1. Pd2Au2Zn5 (#2): r²SCAN ε2^inter(3 eV) 11, ε2^inter(5 eV) 5.3
2. TmTl(110) [Pm-3m] on Dy2O3(110) [Ia-3]: r2SCAN+rVV10 (remark: this method failed a lab check: work of separation) work of separation (WoS) 2.16 J m⁻²
3. Hf2V3Ga (#166): r²SCAN shear modulus μ 54.3 GPa, E 141 GPa, Poisson ratio 0.30, crystallographic density Dx 9.56 g/cm³, incompressibility K 113 GPa, universal anisotropy 0.75
4. Zn2BeO3 (Imm2), Zn vacancy: HSE06 (remark: further charges may be stable) charge-state transition level (+2/-1) referenced to the VBM 0.82 eV, charge-state transition level (+2/-1) under the CBM 2.75 eV, charge-state transition level (-1/-2) referenced to the VBM 1.35 eV, charge-state transition level (-1/-2) under the CBM 2.22 eV
5. K3Sr2Cl7 (#139): r2SCAN+rVV10 energy separation ΔE to the next valence band 0.00 eV
6. YMn2B2 (#139), (100) surface plane, 5.1 Å film: PET-OMat-S (machine-learned potential) surface energy σ 2.31 J m⁻²
7. KFe(SeO3)2 (#164): r2SCAN+U shear modulus μ 23 GPa, E 59 GPa
8. BaAu2SiO3Se (#1): SevenNet-0 (machine-learned potential) E_f -1.49 eV/atom